With PBEsol, we obtain for ZrIrSi in #189 a volume of the unit cell (Z = 3) of 141.4 Å³.